First-principles data

RPA on RPBE's orbitals, for r2SCAN+rVV10's lowest face predicts that trigonal HfNb2C3 (hafnium niobium carbide) (space group P-3m1) has a RPA surface energy of 1.96 J/m^2.